{"formula": "PSbSr3", "sg": "#59", "xc": "HSE06 hybrid DFT", "unit cell volume [Å³]": 344.0, "number of atoms in the cell": 10}
{"formula": "C13O2Sr2", "sg": "#150", "xc": "optB88-vdW", "unit-cell volume (68 atoms) [Å³]": 837.1, "volume per atom [Å³]": 12.31}
{"formula": "Be3HCO3(OH)", "sg": "P1", "xc": "r2SCAN meta-GGA", "unit-cell volume (Z = 2) [Å³]": 134.2, "volume per atom [Å³]": 6.710}
{"formula": "ScTi2N2", "sg": "Immm", "xc": "r2SCAN meta-GGA", "unit cell volume (Z = 2) [Å³]": 123.3}
{"formula": "O4V2Zn", "sg": "#141", "xc": "DFT (PBE)", "unit cell volume [Å³]": 298.5, "number of atoms in the cell": 28}
{"formula": "HfInTe3", "sg": "#12", "xc": "r²SCAN+rVV10", "cell volume V (20 atoms) [Å³]": 662.0, "volume per atom [Å³]": 33.10}
{"formula": "B2 InPd", "xc": "DFT (PBEsol)", "unit-cell volume (Z = 1) [Å³]": 34.24, "volume per atom [Å³]": 17.12}
{"formula": "Al5AsSb4", "sg": "R3m", "xc": "DFT (PBEsol)", "unit cell volume (hexagonal axes, 30 atoms) [Å³]": 840.8}
{"formula": "In4N3P", "sg": "Cm", "xc": "DFT (PBEsol)", "cell volume V [Å³]": 564.9, "number of atoms in the cell": 32}
{"formula": "CaYPS", "sg": "R3m", "xc": "PET-OMat-S (machine-learned potential)", "cell volume V (hexagonal axes, Z = 3) [Å³]": 281.0}
{"formula": "NbTaTe8VW", "sg": "#8", "xc": "rVV10", "cell volume (Z = 2) [Å³]": 655.3}
{"formula": "S6SnZr2", "sg": "#156", "xc": "r²SCAN+rVV10", "conventional cell volume [Å³]": 207.2, "number of atoms in the cell": 9}
{"formula": "AuS", "sg": "#14", "xc": "r²SCAN+rVV10", "volume of the unit cell (8 atoms) [Å³]": 162.2}
{"formula": "Mg5Pd2Zn5", "sg": "#71", "xc": "r2SCAN meta-GGA", "cell volume [Å³]": 414.2, "number of atoms in the cell": 24}
{"formula": "Cs3AgHg2F9", "sg": "P-3m1", "xc": "r2SCAN meta-GGA", "cell volume V [Å³]": 279.3, "number of atoms in the cell": 15}
{"formula": "Ba3InP4W", "sg": "#11", "xc": "r2SCAN meta-GGA", "volume of the unit cell (36 atoms) [Å³]": 1026, "volume per atom [Å³]": 28.49}